DFT results

- NbFeSb (space group F-43m): r2SCAN electron effective mass for density of states calculations 0.75 m_0, N<sub>C</sub> (300 K) 1.6e+19 per cm³, energy difference between the first and second conduction bands 0.51 eV, m<sub>h</sub>* 1.0 m_0, density-of-states mass m<sub>d</sub>* for holes 4.1 m_0, effective density of states at the valence band edge at 300 K 2.1e+20 per cm³
- C<sub>12</sub>H<sub>12</sub>FNO<sub>3</sub> (space group P-1): r²SCAN+rVV10 electron effective mass for density of states calculations 4.7 m_0, N<sub>C</sub> (300 K) 2.6e+20 per cm³, energy difference between the first and second conduction bands 0.29 eV, m<sub>h</sub>* 3.0 m_0, density-of-states mass m<sub>d</sub>* for holes 7.8 m_0, effective density of states at the valence band edge at 300 K 5.5e+20 per cm³
- Rb3LuF6 (space group C2/m): r2SCAN electron effective mass for density of states calculations 0.53 m_0, N<sub>C</sub> (300 K) 9.7e+18 per cm³, energy difference between the first and second conduction bands 2.51 eV, energy offset between the first and second valence bands 0.00 eV
- CCoNaO7S (space group P1): r²SCAN+U electron effective mass for density of states calculations 14 m_0, N<sub>C</sub> (300 K) 1.3e+21 per cm³, E(next same-spin CB) − E(lowest CB) 0.08 eV, m<sub>h</sub>* 13 m_0, density-of-states mass m<sub>d</sub>* for holes 9.8 m_0, effective density of states at the valence band edge at 300 K 7.7e+20 per cm³
- silver iron iodide (Ag<sub>2</sub>FeI<sub>4</sub>) (space group I-42m): r²SCAN+U+rVV10 electron effective mass for density of states calculations 6.4 m_0, N<sub>C</sub> (300 K) 4.1e+20 per cm³, E(next same-spin CB) − E(lowest CB) 0.11 eV, m<sub>h</sub>* 2.0 m_0, density-of-states mass m<sub>d</sub>* for holes 6.3 m_0, effective density of states at the valence band edge at 300 K 4e+20 per cm³
- V4O3F9 (space group P1): r²SCAN+U electron effective mass for density of states calculations 5.5 m_0, N<sub>C</sub> (300 K) 3.3e+20 per cm³, E(next same-spin CB) − E(lowest CB) 0.30 eV, energy of the opposite-spin conduction band minimum above the CBM 0.54 eV, m<sub>h</sub>* 4.7 m_0, density-of-states mass m<sub>d</sub>* for holes 7.1 m_0
- Fe2(NH3)10OCl4·8NH3 (space group P-1): r²SCAN+U+rVV10 electron effective mass for density of states calculations 22 m_0, N<sub>C</sub> (300 K) 2.6e+21 per cm³, E(next same-spin CB) − E(lowest CB) 0.13 eV, density-of-states mass m<sub>d</sub>* for holes 16 m_0, effective density of states at the valence band edge at 300 K 1.6e+21 per cm³, energy separation to the next valence band of the same spin 0.22 eV
- Tl<sub>2</sub>OsBr<sub>4</sub>F<sub>2</sub> (space group C2/m): r²SCAN+rVV10 electron effective mass for density of states calculations 9.9 m_0, N<sub>C</sub> (300 K) 7.8e+20 per cm³, E(next same-spin CB) − E(lowest CB) 0.00 eV, m<sub>h</sub>* 3.9 m_0, density-of-states mass m<sub>d</sub>* for holes 5.6 m_0, effective density of states at the valence band edge at 300 K 3.3e+20 per cm³
- TlGdP<sub>2</sub>S<sub>6</sub> (space group P2<sub>1</sub>): r²SCAN+rVV10 electron effective mass for density of states calculations 16 m_0, N<sub>C</sub> (300 K) 1.7e+21 per cm³, E(next same-spin CB) − E(lowest CB) 0.00 eV, energy of the opposite-spin conduction band minimum above the CBM 0.10 eV, m<sub>h</sub>* 1.2 m_0, density-of-states mass m<sub>d</sub>* for holes 1.6 m_0
- SrPTe<sub>3</sub> (space group P2<sub>1</sub>/c): r²SCAN+rVV10 electron effective mass for density of states calculations 2.0 m_0, N<sub>C</sub> (300 K) 7.1e+19 per cm³, energy difference between the first and second conduction bands 0.00 eV, m<sub>h</sub>* 1.3 m_0, density-of-states mass m<sub>d</sub>* for holes 4.0 m_0, effective density of states at the valence band edge at 300 K 2e+20 per cm³
- Na<sub>2</sub>Mg<sub>2</sub>AsP (space group P4mm): r2SCAN electron effective mass for density of states calculations 0.24 m_0, N<sub>C</sub> (300 K) 2.9e+18 per cm³, energy difference between the first and second conduction bands 0.33 eV, m<sub>h</sub>* 0.72 m_0, density-of-states mass m<sub>d</sub>* for holes 3.5 m_0, effective density of states at the valence band edge at 300 K 1.7e+20 per cm³
- thallium barium protactinium sulfide (Tl<sub>3</sub>Ba<sub>2</sub>PaS<sub>6</sub>) (space group C2/m): r²SCAN+rVV10 electron effective mass for density of states calculations 16 m_0, N<sub>C</sub> (300 K) 1.6e+21 per cm³, energy difference between the first and second conduction bands 0.03 eV, m<sub>h</sub>* 0.73 m_0, density-of-states mass m<sub>d</sub>* for holes 1.0 m_0, effective density of states at the valence band edge at 300 K 2.5e+19 per cm³
- Cs<sub>2</sub>CdGeS<sub>4</sub> (space group Fddd): r²SCAN+rVV10 electron effective mass for density of states calculations 0.90 m_0, N<sub>C</sub> (300 K) 2.1e+19 per cm³, energy difference between the first and second conduction bands 0.07 eV, m<sub>h</sub>* 1.7 m_0, density-of-states mass m<sub>d</sub>* for holes 2.9 m_0, effective density of states at the valence band edge at 300 K 1.2e+20 per cm³
- Gd2Cu2O2TeSe (space group P4mm): r2SCAN electron effective mass for density of states calculations 0.24 m_0, N<sub>C</sub> (300 K) 2.9e+18 per cm³, E(next same-spin CB) − E(lowest CB) 0.26 eV, energy of the opposite-spin conduction band minimum above the CBM 0.21 eV, m<sub>h</sub>* 0.61 m_0, density-of-states mass m<sub>d</sub>* for holes 2.3 m_0
- Na<sub>2</sub>LiBN<sub>2</sub> (space group C2/m): r2SCAN electron effective mass for density of states calculations 0.52 m_0, N<sub>C</sub> (300 K) 9.3e+18 per cm³, energy difference between the first and second conduction bands 1.95 eV, m<sub>h</sub>* 2.1 m_0, density-of-states mass m<sub>d</sub>* for holes 2.7 m_0, effective density of states at the valence band edge at 300 K 1.1e+20 per cm³
- C<sub>6</sub>H<sub>6</sub>F<sub>4</sub>N<sub>2</sub>O<sub>3</sub> (space group P2<sub>1</sub>): r²SCAN+rVV10 electron effective mass for density of states calculations 5.0 m_0, N<sub>C</sub> (300 K) 2.8e+20 per cm³, energy difference between the first and second conduction bands 0.15 eV, m<sub>h</sub>* 3.8 m_0, density-of-states mass m<sub>d</sub>* for holes 6.5 m_0, effective density of states at the valence band edge at 300 K 4.2e+20 per cm³